First-principles data

HfSiO₄ [I4₁/amd, #141], nitrogen–titanium complex (N(O)–Ti(Hf)) | r²SCAN | E_bind (isolated defects minus complex) for (N(O)–Ti(Hf))³⁺ from N(O)³⁺ + Ti(Hf)⁰: 1.19 eV | E_bind (isolated defects minus complex) for (N(O)–Ti(Hf))²⁺ from N(O)²⁺ + Ti(Hf)⁰: 0.86 eV | E_bind (isolated defects minus complex) for (N(O)–Ti(Hf))¹⁺ from N(O)¹⁺ + Ti(Hf)⁰: 0.49 eV | E_bind (isolated defects minus complex) for (N(O)–Ti(Hf))⁰ from N(O)⁰ + Ti(Hf)⁰: 0.26 eV | E_bind (isolated defects minus complex) for (N(O)–Ti(Hf))¹⁻ from N(O)¹⁻ + Ti(Hf)⁰: 0.60 eV | E_bind (isolated defects minus complex) for (N(O)–Ti(Hf))²⁻ from N(O)¹⁻ + Ti(Hf)¹⁻: -0.37 eV
Sn5BiSb4 [I4/mmm] | r2SCAN+rVV10 | 6p-projected electron count per Bi site in the occupied bands: 3.2 | centre of gravity of the occupied Bi 6p states with respect to the Fermi energy: -2.93 eV | 5s-projected electron count per Sb site in the occupied bands: 1.7 | centre of gravity of the occupied Sb 5s states with respect to the Fermi energy: -9.12 eV | 5p-projected electron count per Sb site in the occupied bands: 3.3 | centre of gravity of the occupied Sb 5p states with respect to the Fermi energy: -2.87 eV
YMg2Ti3S8 [R-3m] | r²SCAN | bulk modulus: 75 GPa
monoclinic HfO2 [P21/c], Sc on Hf's site next to Sc on Hf's site | HSE (remark: shallow levels aren't counted) | lowest stable charge state q_min: -2 e
Ga2AlAs3 [I-4m2], -2.4% biaxial strain in the (001) plane | HSE06@PBE | calculated band gap Eg: 1.8 eV
CdZn₆O₇ [C2, #5], neutral missing oxygen atom (V(O)) (site 3 of 4), 28-atom cell, from the pure elements | vdW-DF-cx (remark: doubtful: it includes the strain energy of another functional's geometry) | energy of formation: 4.4 eV
Sr2Cu3Se2O2 [I4/mmm], neutral Se vacancy, 36-atom cell | r²SCAN (remark: doubtful: a missing or small moment may come from starting with too little spin, or none) | density of electronic states g(E) within roughly 0.4 eV on either side of the Fermi level: 0.295 states/eV per atom
MgCoNiIn [F4̄3m, #216] | r²SCAN (remark: metallic, and in good metals electrons carry most of the heat) | ratio of bulk modulus to shear modulus: 1.71 | longitudinal sound velocity vL: 5.13 km s⁻¹ | transverse elastic wave velocity vt: 2.94 km s⁻¹ | average sound speed v_avg: 3.26 km s⁻¹ | ΘD: 398 K | κL,min: 1.0 W/m-K
Mg2Zr [I4/mmm] | r²SCAN | net magnetization: 0.0 μB per atom
Ca2Ir2Pt [Immm] | r²SCAN | elastic modulus c11: 249 GPa | elastic modulus c12: 133 GPa | elastic modulus c13: 34.7 GPa | elastic modulus c22: 314 GPa | elastic modulus c23: 58.2 GPa | elastic modulus c33: 152 GPa
Au2(SeO3)2(SeO4) [Cmc21], N on O's site, site 8b at 0.17 0.28 0.54, in equilibrium with the phases into which the crystal would decompose | r2SCAN+rVV10 with HSE06 band edges (remark: further charges may be stable) | E_f(q = +1, EF = E_VBM): 2.21 eV | E_f(q = 0, EF = E_VBM): 3.96 eV | E_f(q = -1, EF = E_VBM): 6.68 eV
W₅Sb₄ [I4/m, #87] | r²SCAN | elastic modulus c11: 151 GPa | elastic modulus c12: 107 GPa | elastic modulus c44: 73.5 GPa | elastic modulus c66: 93.1 GPa | elastic modulus c16: 25.5 GPa